DFT results

r²SCAN+rVV10 gives KYTe₂ in R3̄m a unit-cell volume (hexagonal axes) of 419.6 Å³ and a number of atoms in the cell of 12. rev-vdW-DF2 gives spinel ZnCr₂Se₄ a unit-cell volume of 1165 Å³ and a number of atoms in the cell of 56.